SnSe$_{3}$ (P2$_{1}$/m, #11) by HSE06+SOC => undoped Seebeck coefficient with scattering by density of states (300 K) 39 μV/K, undoped Seebeck coefficient with scattering by density of states (600 K) 61 μV/K, undoped Seebeck coefficient with scattering by density of states (900 K) 66 μV/K
tricobalt phosphide(021) surface (Cmcm, #63) by r²SCAN => surface energy 2.01 J/m²
ordered YAgTe$_{0.5}$Se$_{1.5}$ (Cm, #8) by r2SCAN+rVV10 => volume 25.4 Å³ per atom
HfNbCr4 (F-43m) by r²SCAN => calculated band gap 0.00 eV